La10Sn4N3 in I4/mmm by r2SCAN -> states at the Fermi level per eV per atom of its element (La 5d) 0.82, states at the Fermi level per eV per atom of its element (La 4f) 0.13, states at the Fermi level per eV per atom of its element (Sn 5s) 0.009, states at the Fermi level per eV per atom of its element (Sn 5p) 0.26, states at the Fermi level per eV per atom of its element (N 2p) 0.064
TlCd2AuS4 in I4/m by r2SCAN -> volume 23.8 Å³ per atom
Tl2UPuS4 in P2/m by r2SCAN+rVV10 -> states at the Fermi level per eV per atom of its element (Tl 6s) 0.001, states at the Fermi level per eV per atom of its element (Tl 6p) 0.039, states at the Fermi level per eV per atom of its element (U 6d) 0.15, states at the Fermi level per eV per atom of its element (U 5f) 0.49, states at the Fermi level per eV per atom of its element (Pu 6d) 0.071, states at the Fermi level per eV per atom of its element (Pu 5f) 1.64
KF (100) deposited on BaSe (100) by r2SCAN+rVV10 with HSE06 band edges -> valence offset (film less substrate) -4.24 eV, conduction offset (film less substrate) 1.49 eV
Sn3SeS5 in R3 by PET-OMAD-S+D3(BJ) (machine-learned potential) -> volume 21.5 Å³ per atom
FrSbO(OH)4 in P-1 by r2SCAN -> energy above hull 0.0 meV/atom, density 4.98 g/cm³, formation energy with spin-orbit coupling -1.383 eV/atom
Na2TiV2Se6 in P-1 by r2SCAN -> effective density of valence states at 300 K 7.2e+19 per cm³, distance to the next valence band of its spin 0.09 eV, distance to the valence top of the other spin 0.16 eV
CuFe2(PO4)3 in R-3c by r2SCAN+U -> bulk modulus 135 GPa
Mg2TaPd3 in P4/mmm by r2SCAN+SOC (remark: doubtful: it includes the strain energy of another functional's geometry) -> energy of formation -0.54 eV per atom
RbAm(NH2)3 in C2/c by r2SCAN -> electrons per atom (filled shells, N 2p) 4.3, band centre from the Fermi level (filled shells, N 2p) -5.96 eV, electrons per atom (filled shells, H 1s) 0.4, band centre from the Fermi level (filled shells, H 1s) -8.77 eV
V5Se2S2 in C2/m, (001) plane strained biaxially by +2.4% by HSE12s -> density of states within about 0.2 eV of the Fermi level 0.422 states/eV per atom, energy relative to the unstrained cell 13.91 meV/atom, mean in-plane stress, positive in tension 6.006 GPa
ZrCuSi2 in P4/nmm by PBEsol -> lowest optical phonon at the zone centre (negative if imaginary) 143.2 cm⁻¹
Fr2KCrF6 in Fm-3m by HSE06 -> sizes of the largest moments within atomic spheres (Cr) 2.45 μB
Nb2AlN in P63/mmc by PBEsol -> calculated band gap 0.00 eV
1T-hafnium diselenide, Nb replacing Hf (Nb_Hf) by r2SCAN+rVV10 with HSE06 band edges -> zero phonon line (electron capture at charge +1) 0.65 eV, relaxation energy (electron capture at charge +1) 0.25 eV, mean phonon energy (electron capture at charge +1) 21 meV, lower bound on the Huang Rhys factor (electron capture at charge +1) 12.0, classical barrier to nonradiative capture (electron capture at charge +1) 0.17 eV, emission peak if radiative (electron capture at charge +1) 0.41 eV
Al2SiS in I-42d, -2% [100] uniaxial strain by MS2 -> calculated band gap 1.43 eV
YRuGa4 in Pmma by r2SCAN -> mean Bader basin volume (Y) 16.1 Å³, mean Bader basin volume (Ru) 19.5 Å³, mean Bader basin volume (Ga) 17.8 Å³
BaCdBe2Cl8 in R-3 by r2SCAN -> electron density of states mass 3.5 m_e, effective density of conduction states at 300 K 1.6e+20 per cm³, distance to the next conduction band 1.45 eV, hole mass 6.8 m_e, hole density of states mass 14 m_e, effective density of valence states at 300 K 1.3e+21 per cm³
Cu3Sn4 in C2/m by SevenNet-l3i5 (machine-learned potential) -> shear modulus (Hill average) 17.08 GPa, Young's modulus (Hill average) 47.28 GPa, Poisson's ratio (Hill average) 0.384, longitudinal speed of sound in a polycrystal 3.460 km/s, transverse speed of sound in a polycrystal 1.502 km/s, elastic Debye temperature 183.5 K
Co2In2O7 in I41/amd by HSE06 -> electronic permittivity 8.14, refractive index 2.85, birefringence 0.066, reflectance below the gap 0.231, electronic polarisability 18.8 Å³ per formula unit
K3TlCe2Se6 in C2/m by r2SCAN+rVV10 -> mean Bader charge (K) 0.80 e, mean Bader charge (Tl) 0.50 e, mean Bader charge (Ce) 1.86 e, mean Bader charge (Se) -1.10 e
Cs3Pb2CuCl9 in P-3m1 by r2SCAN+rVV10 -> net moment 0.00 μB per atom
HfTiSnO6 in P42nm, temperature: 300 by Boltzmann equation in r2SCAN -> mean lattice thermal conductivity at 300 K by the Boltzmann equation in r2SCAN 8.32 W/(m K), lattice thermal conductivity in r2SCAN at 300 K in the worst direction 8.10 W/(m K), ratio of the best direction's lattice thermal conductivity to the worst's at 300 K by the Boltzmann equation in r2SCAN 1.07, mean width of the phonons, as a share of their frequency, at 300 K by the Boltzmann equation in r2SCAN 2.21 %, share of the lattice thermal conductivity that is tunnelling between modes at 300 K by the Boltzmann equation in r2SCAN 6.05 %
Mg2Ag3Ga8 in C2/m by r2SCAN -> nearest neighbours (Ga–Ga) 2.51 Å, nearest neighbours (Ag–Ga) 2.64 Å, nearest neighbours (Mg–Ga) 2.74 Å
HfSiS in P4/nmm by PET-MAD-S 1.6 (machine-learned potential) -> bulk modulus 136 GPa
a-Si60N40 (at.%, mass density 2.467 g cm⁻³) by r2SCAN+rVV10 (remark: a learned potential made the glass) -> Cahill-Pohl minimum thermal conductivity at 300 K 1.3 W/(m K), Cahill-Pohl minimum thermal conductivity at high temperature 1.7 W/(m K), longitudinal speed of sound 8.55 km/s, transverse speed of sound 5.16 km/s
Mg5Al in P1 by r2SCAN -> reflectance (450 nm) 90 %, reflectance (550 nm) 89 %, reflectance (633 nm) 89 %, reflectance (650 nm) 89 %
RuRhAl2 in P4/mmm by r2SCAN -> bulk modulus 219 GPa
Cs3InSe3 in C2/m by r2SCAN+rVV10 -> energy of formation -1.30 eV per atom
Sr2MgAu4Si3 in P-4m2, Ga replacing Si (Ga_Si) (4-fold site), sublattice concentration 1/12 by r2SCAN -> lattice constant a 4.415 Å, lattice constant c 10.61 Å, mean distance from the doped site to its 4 nearest neighbours 2.728 Å, change in volume per atom 0.515 %
LaCu2SnN in Cmcm by r2SCAN -> interband ε2 (0.5 eV) 27, interband ε2 (0.75 eV) 23, interband ε2 (1 eV) 20, interband ε2 (1.25 eV) 14, interband ε2 (1.5 eV) 11, interband ε2 (2 eV) 14
Mg2Ir2Si in C2/c by r2SCAN -> volume 17.2 Å³ per atom